- Li<sub>2</sub>As in P-62c, #190: r2SCAN small-sphere absorption in water over the 400–700 nm range 4.6 μm²/μm³, small-sphere absorption in water over the 700–1350 nm range 5.3 μm²/μm³
- Mn<sub>2</sub>CuF<sub>9</sub> in C2/m, #12: r²SCAN+U magnitude of e²qQ/h at the Mn site 32.2 MHz, position of the highest-frequency peak in the manganese NQR spectrum 9.67 MHz
- ordered Ta<sub>0.5</sub>Nb<sub>0.5</sub>Mo in Fm-3m, #225: r2SCAN total DOS at the Fermi energy calculated with SOC 0.52 per eV per atom
- trigonal Ge<sub>2</sub>As<sub>2</sub>Te<sub>5</sub>(0001)/cubic CaO(100) stack: r²SCAN+rVV10 interfacial work of separation 0.375 J m⁻², shortest interfacial contact distance 3.36 Å, interfacial dipole energy 0.356 eV
- NbAc<sub>2</sub>NaO<sub>6</sub> in P2<sub>1</sub>/c, #14: r2SCAN average Na Bader charge 0.86 e, average Ac Bader charge 2.29 e, average Nb Bader charge 2.82 e, average O Bader charge -1.38 e
- LaCoN3 in P-1: HSE06 calculated largest gap near E<sub>F</sub> 1.430 eV, calculated E<sub>LUMO</sub> − E<sub>HOMO</sub> 1.430 eV
- Ge4TeSe3 in R3m, electrons: r²SCAN+SOC (remark: The undoped crystal's own electrons and holes change the coefficient by 10 μV/K or more up to 10¹⁸ per cm³ at 300 K, up to 10¹⁹ at 600 K and up to 10²⁰ at 900 K, and the second set's often at heavier doping and lower temperature too. Those values hang on the gap, and on giving electrons and holes the same relaxation time. r2SCAN usually makes a gap too narrow. HSE06 gives these bands a gap of 0.21 eV) highest power factor normalised by the relaxation time at 300 K 7.2 ×10¹⁰ W/(m K² s), highest power factor normalised by the relaxation time at 600 K 28 ×10¹⁰ W/(m K² s), highest power factor normalised by the relaxation time at 900 K 58 ×10¹⁰ W/(m K² s)
- Ga<sub>4</sub>Sr in Fmmm, #69: BEEF-vdW calculated energy band gap 0.00 eV